First-principles data

| crystal | symmetry | functional | remark | result |
|---|---|---|---|---|
| PbMgSe2 | R3m | r2SCAN+rVV10 | - | conventional cell volume (hexagonal axes) 344.5 Å³; number of atoms in the cell 12 |
| C13H10P4O5 | C2 | rVV10 | - | unit cell volume 768.5 Å³; number of atoms in the cell 64 |
| Co4Mn3NiB4 | Amm2 | DFT-r2SCAN | doubtful | volume of the conventional unit cell 215.9 Å³; number of formula units Z 2 |
| V11Ru | Immm | DFT-PBEsol | - | cell volume 309.8 Å³; number of atoms in the cell 24; volume per atom 12.91 Å³ |
| B2 LaTl | - | DFT-r2SCAN | - | unit cell volume 62.92 Å³; number of atoms in the cell 2 |
| Zr4IrCu | Cmmm | HISS | - | unit cell volume 231.3 Å³; number of atoms in the cell 12; volume per atom 19.27 Å³ |
| Zr4Ru | P-1 | DFT-HSE06 | - | unit cell volume (5 atoms) 103.3 Å³; volume per atom 20.66 Å³ |
| InGaAlP3 | P3m1 | DFT-r2SCAN | - | unit-cell volume (6 atoms) 132.5 Å³ |
| InSbS3 | Cmc21 | optB86b-vdW | - | cell volume 476.8 Å³; number of formula units Z 4; volume per atom 23.84 Å³ |
| MoGeSi | I4mm | DFT-PBE | - | volume of the unit cell 86.83 Å³; number of formula units Z 2 |
| PbU2O2 | I4/mmm | DFT-r2SCAN | - | unit cell volume 204.8 Å³; number of formula units Z 2; volume per atom 20.48 Å³ |
| HfGeN2 | P4/mmm | PET-MAD-S 1.6 (machine-learned potential) | - | volume of the unit cell (Z = 1) 46.50 Å³ |
| β-MgMoO4 | C2/m | PBE+D3 | D3 may have made this false | unit cell volume 649.0 Å³; number of atoms in the cell 48 |
| InSbTe2 | P4/mmm | DFT (LDA) | - | cell volume V 119.6 Å³; number of atoms in the cell 4 |
| Hf2ZnGa | Fm-3m | DFT-r2SCAN | - | cell volume 286.1 Å³; number of formula units Z 4 |
| V12PtGe3 | Pmmm | DFT-r2SCAN | - | cell volume (Z = 1) 213.9 Å³ |